compound & space group & functional & mean atomic volume [Å³ per atom] \\
\hline
RhVO4 & P43 & HSE & 10.4 \\